Simulation summary

With r2SCAN+rVV10, we obtain for RbCu$_{2}$IBr$_{2}$ (P2$_{1}$/m) a unit-cell volume of 339.6 Å³ and a number of atoms in the cell of 12.
With PBEsol, we obtain for Hf3VC2N2 (P4mm) a unit-cell volume of 89.67 Å³ and a number of atoms in the cell of 8.
Calculations on CoSe (I4/m) with r2SCAN yield a unit cell volume (16 atoms) of 254.4 Å³ and a volume per atom of 15.90 Å³.
With r2SCAN, we obtain for RbKHgSe (I$\bar{4}$m2) a unit cell volume (Z = 2) of 267.0 Å³.
Calculations on hexagonal cadmium sulphide with r2SCANh yield a volume of the conventional unit cell (Z = 2) of 101.2 Å³.
Calculations on Cd$_{5}$AuAg$_{2}$ (Immm) with PBEsol (remark: doubtful: two programs disagree under PBEsol) yield a unit-cell volume of 297.4 Å³ and a number of formula units Z of 2.
With MACE-MPA-0 (machine-learned potential), we obtain for InGaTeS (Ima2) a volume of the unit cell of 460.8 Å³ and a number of formula units Z of 4.
Calculations on Sc$_{2}$AsSb (Imma) with MACE-MPA-0 (machine-learned potential) yield a unit cell volume of 740.2 Å³, a number of atoms in the cell of 32 and a volume per atom of 23.13 Å³.
With PBEsol, we obtain for MnRhCd$_{2}$ (Fm$\bar{3}$m) a volume of the unit cell of 257.7 Å³ and a number of formula units Z of 4.
Calculations on InVC2 (P3m1) with PET-MAD-S 1.6 (machine-learned potential) yield a unit cell volume of 110.3 Å³ and a number of formula units Z of 2.
With r2SCAN+rVV10, we obtain for KYMnS3 (Cmcm) a unit cell volume of 588.5 Å³ and a number of formula units Z of 4.
Calculations on Ge$_{3}$SnSe$_{2}$Te$_{2}$ (P4/mmm) with PET-OMAD-S (machine-learned potential) yield a volume of the conventional unit cell of 201.3 Å³, a number of atoms in the cell of 8 and a volume per atom of 25.17 Å³.